| Crystal | Space group | Functional | Remark | Result |
|---|---|---|---|---|
| Sr$_{3}$BiFe$_{2}$O$_{9}$ | P$\bar{3}$m1 | r2SCAN+U | - | log-log slope of magnetic moment versus volume 0.13; bulk modulus (K) 151 GPa |
| CaMg2Ni9 | R-3m | DFT-r2SCAN | - | log-log slope of magnetic moment versus volume 1.57; bulk modulus (K) 136 GPa |
| YAg$_{2}$CuF$_{8}$ | P$\bar{1}$ | DFT-r2SCAN | - | log-log slope of magnetic moment versus volume 0.11; bulk modulus (K) 75.0 GPa |
| Mg$_{16}$MnAl$_{12}$ | Cm | DFT-r2SCAN | - | log-log slope of magnetic moment versus volume 0.40; bulk modulus (K) 54.8 GPa |
| Cs$_{4}$NaHg$_{3}$F$_{12}$ | Im$\bar{3}$m | DFT-r2SCAN | - | log-log slope of magnetic moment versus volume 0.15; bulk modulus (K) 45.4 GPa |
| TaVPd$_{6}$ | P4/mmm | DFT-r2SCAN | - | log-log slope of magnetic moment versus volume 0.67; bulk modulus (K) 195 GPa |
| VMn$_{5}$Ru$_{6}$ | Cmmm | DFT-r2SCAN | - | log-log slope of magnetic moment versus volume 1.00; bulk modulus (K) 213 GPa |
| Ba$_{2}$NiGa | R3m | r2SCAN+rVV10 | - | log-log slope of magnetic moment versus volume -1.15; bulk modulus (K) 16.7 GPa |
| MnSnS$_{2}$ | R$\bar{3}$m | DFT-r2SCAN | - | log-log slope of magnetic moment versus volume 0.59; bulk modulus (K) 59.3 GPa |
| Dy$_{2}$Mn$_{3}$Cu$_{9}$P$_{7}$ | P$\bar{6}$ | DFT-r2SCAN | 4f moments left out | log-log slope of magnetic moment versus volume 0.44; bulk modulus (K) 119 GPa |
| ErCoSn | Pnma | DFT-r2SCAN | 4f moments left out | log-log slope of magnetic moment versus volume 1.31; bulk modulus (K) 78.6 GPa |
| Sc$_{5}$As$_{2}$P$_{2}$ | Cmce | DFT-r2SCAN | - | log-log slope of magnetic moment versus volume 4.53; bulk modulus (K) 91.0 GPa |
| Ce$_{5}$Fe$_{2}$B$_{6}$ | R$\bar{3}$m | DFT-r2SCAN | - | log-log slope of magnetic moment versus volume 3.31; bulk modulus (K) 51.0 GPa |
| Sr$_{2}$Ni$_{2}$Ir | Immm | DFT-r2SCAN | - | log-log slope of magnetic moment versus volume 12.9; bulk modulus (K) 54.4 GPa |
| Sc$_{2}$RhPt$_{9}$ | P4/mmm | DFT-r2SCAN | - | log-log slope of magnetic moment versus volume 2.55; bulk modulus (K) 229 GPa |
| ordered MnCoPdGa$_{0.5}$Al$_{0.5}$ | P$\bar{4}$m2 | DFT-r2SCAN | - | log-log slope of magnetic moment versus volume 0.49; bulk modulus (K) 157 GPa |
| CoZn$_{2}$Al$_{6}$ | P$\bar{6}$2m | DFT-r2SCAN | - | log-log slope of magnetic moment versus volume 0.30; bulk modulus (K) 94.6 GPa |
| Mn$_{3}$PtN antiperovskite | - | DFT-r2SCAN | - | log-log slope of magnetic moment versus volume 0.72; bulk modulus (K) 139 GPa |
| VPt4Zn3 | P4/mmm | DFT-r2SCAN | - | log-log slope of magnetic moment versus volume 1.86; bulk modulus (K) 198 GPa |
| ZrV$_{4}$Ru$_{5}$ | P4/mmm | DFT-r2SCAN | - | log-log slope of magnetic moment versus volume 5.25; bulk modulus (K) 231 GPa |
| BaLa2Mn6Si6 | I4/mmm | DFT-r2SCAN | - | log-log slope of magnetic moment versus volume 0.44; bulk modulus (K) 62.1 GPa |
| Pt$_{3}$AuO$_{6}$ | Cmmm | DFT-r2SCAN | - | log-log slope of magnetic moment versus volume 0.24; bulk modulus (K) 219 GPa |
| VWCr$_{2}$ | Fm$\bar{3}$m | DFT-r2SCAN | - | log-log slope of magnetic moment versus volume 5.99 |
| Sc$_{2}$FeZn$_{3}$ | R$\bar{3}$m | DFT-r2SCAN | - | log-log slope of magnetic moment versus volume 0.57; bulk modulus (K) 93.8 GPa |